Simulation summary

Q: What does DFT-HSE06 give for C4H8CuO6 (P-1)?
A: The calculated smallest direct gap is 4.19 eV.

Q: What does HSE06 + SOC give for electrons in Cd2B2O5 (P-1)?
A: The Seebeck coefficient (1e+18 cm⁻³ doping, 600 K) is -479 uV/K, the Seebeck coefficient (1e+19 cm⁻³ doping, 600 K) is -284 uV/K and the Seebeck coefficient (1e+20 cm⁻³ doping, 600 K) is -114 uV/K.

Task: estimate the DFT-r2SCAN result for ZrCa₃Si₂O₉ (P2₁/c, monoclinic).
Answer: formation energy -3.40 eV atom⁻¹

Task: estimate the r2SCAN with HSE06 band edges result for a lanthanum substitutional on tin (LaSn) in ditin(II) oxide sulfate (Sn₂O(SO₄)) (P-42₁c, tetragonal) (on the 8e position, fractional coordinates 0.01, 0.16, 0.13) (remark: further charges may be stable).
Answer: number of unpaired electrons (q = +1) 0.00 and number of unpaired electrons (q = 0) 1

Task: estimate the DFT-r2SCAN result for Cu₃Li₄KF₁₂ (Im-3, cubic).
Answer: R at λ = 450 nm 7 %, R at λ = 550 nm 10 %, R at λ = 633 nm 8 % and R at λ = 650 nm 8 %

Task: estimate the DFT-HSE06 result for PaZnBa₂O₆ (Fm-3m, cubic).
Answer: size of the largest magnetic moment inside any oxygen atomic sphere 0.15 μ_B

Q: What does DFT-PBEsol give for Na2Zn7Al (P-4m2)?
A: The D_calc is 4.904 g/cm^3, the avg. NN distance rNN is 2.631 Å and the mean distance between the sodium site and the 16 closest atoms is 3.280 Å.

Task: estimate the DFT-PBEsol result for BeSrSbH (P3m1, trigonal).
Answer: formation energy -0.63 eV atom⁻¹

Q: What does DFT-r2SCAN give for In2Se (P-3m1) (-0.5% biaxial strain in the (11-20) plane)?
A: The lowest optical phonon frequency at Γ (imaginary shown as negative) is 79.51 cm^-1.

Task: estimate the DFT-PBEsol result for Be3Zn3Te4Se2 (P1) (remark: doubtful: it relaxed to a cell whose proportions differ from the given one's by over 8%).
Answer: vL (polycrystal) 4.374 km/s, transverse elastic wave velocity in the polycrystal 2.459 km/s and elastic-constant Debye temperature TD 286.2 K

Q: What does DFT-r2SCAN give for AlZnCu₂Sr₂ (Ibam, orthorhombic)?
A: The real part of the relative permittivity at 633 nm is -13 and the ε″(633 nm) is 12.

Task: estimate the r2SCAN+U result for Mg₁₄CuCaO₁₆ (Pmmm, orthorhombic).
Answer: abs(CQ) for Cu 134 MHz and highest NQR transition frequency for Cu 68.9 MHz

Task: estimate the DFT-r2SCAN result for PaCoON (P4/mmm, tetragonal).
Answer: magnetization M 0.00 μB per atom

Q: What does DFT-HSE06 give for Cr₂InNa₃Se₆ (C2/m, monoclinic)?
A: The calculated smallest direct gap is 2.06 eV.

Q: What does DFT-r2SCAN give for a neutral missing iridium atom (VIr) in post-perovskite calcium iridate (Ir-rich)?
A: The ΔEf without atomic relaxation is 5.64 eV and the change in total magnetic moment is 1.4 μ_B.

Q: What does DFT-HSE06 give for AlCu₂Ta (P4/mmm, tetragonal) (fixed TaRh₂Al cell)?
A: The density of states within about 0.2 eV of the Fermi energy is 0.395 states/eV per atom.

Q: What does DFT-r2SCAN give for HfZrSi (Fmmm)?
A: The D_calc is 8.70 g/cm^3, the decomposition energy ΔEd (compound minus competing phases) is 3 meV atom⁻¹, the cohesive energy per atom is 6.38 eV atom⁻¹ and the DOS at the Fermi level is 0.43 per eV per atom.

Task: estimate the MACE-MPA-0 (machine-learned potential) result for CdAg₈ (I4/mmm, tetragonal).
Answer: K0 78 GPa

Q: What does DFT-r2SCAN give for Zn(NH₃)CO₃ (Pna2₁, orthorhombic) (remark: signs depend on the cell's orientation)?
A: The second-order NLO tensor element d32 is 0.68 pm/V, the second-order NLO tensor element d31 is -0.55 pm/V and the second-order NLO tensor element d33 is 0.34 pm/V.

Task: estimate the DFT-HSE06 result for magnesium silicofluoride (MgSiF₆) (Fm-3m, cubic) (remark: doubtful).
Answer: directional harmonic mean hole mass ⟨1/mh*⟩⁻¹ 2.692 mₑ

Q: What does r2SCAN + SOC give for Hf2ON2 (P1)?
A: The r2SCAN band gap with spin-orbit coupling is 2.40 eV.

Q: What does DFT-r2SCAN give for SnCrAgSe₄ (Imma, orthorhombic)?
A: The VB1–VB2 splitting in the spin channel of the VBM is 0.00 eV.

Task: estimate the HSE06+BSE result for zinc tantalate (ZnTa₂O₆) (C2/m, monoclinic).
Answer: exciton binding energy (lowest direct state) 0.637 eV, spectral position of the lowest-energy bright exciton 5.245 eV and real part of the complex refractive index at 589 nm with excitonic effects 2.165

Task: estimate the DFT-r2SCAN result for BaMg₂As₂O₈ (R-3, rhombohedral).
Answer: As–O nearest-neighbor distance 1.66 Å, Mg–O nearest-neighbor distance 2.06 Å and Ba–O nearest-neighbor distance 2.93 Å

Q: What does DFT-r2SCAN give for WCo2Be (Fm-3m)?
A: The D_calc is 11.37 g/cm^3, the decomposition energy ΔEd (compound minus competing phases) is 92 meV atom⁻¹, the cohesive energy per atom is 5.33 eV atom⁻¹ and the DOS at the Fermi level is 0.20 per eV per atom.

Q: What does r2SCAN shifted to the HSE06 gap give for BaNaP₃O₉ (P2₁2₁2₁, orthorhombic)?
A: The index of refraction along a at a wavelength of 589 nm is 1.59, the nb(589 nm) is 1.58 and the RI at 589 nm (along c) is 1.59.

Q: What does DFT-r2SCAN give for Pd₂SbO₆ (P4₂/mnm, tetragonal)?
A: The formation energy is -0.87 eV atom⁻¹.

Task: estimate the r2SCAN+U result for CoNiCa₂O₆ (I4/m, tetragonal).
Answer: formation energy -1.81 eV atom⁻¹

Task: estimate the DFT-r2SCAN result for Sn₂ThO₆(110) surface (C2/m, monoclinic).
Answer: surface energy per unit area 1.04 J/m^2

Q: What does DFT-r2SCAN give for SnAu₂Sr₈ (C2/m, monoclinic)?
A: The 5d-projected electron count per Au site in the occupied bands is 9.8, the Au 5d-band center vs. EF (occupied states) is -4.69 eV, the 5s-projected electron count per Sn site in the occupied bands is 1.8, the Sn 5s-band center vs. EF (occupied states) is -6.85 eV, the 5p-projected electron count per Sn site in the occupied bands is 4.4 and the Sn 5p-band center vs. EF (occupied states) is -1.47 eV.

Task: estimate the DFT-HSE06 result for CsCuZnF6 (P312).
Answer: calculated VBM–CBM gap 3.78 eV

Task: estimate the DFT-r2SCAN result for Ca₂Sr₁₃ (P-1, triclinic).
Answer: shear elastic modulus 5.3 GPa, Young's modulus of elasticity 13.9 GPa, Poisson coefficient 0.31, D_calc 2.47 g/cm^3, bulk modulus B 12.3 GPa and universal anisotropy factor AU 3.6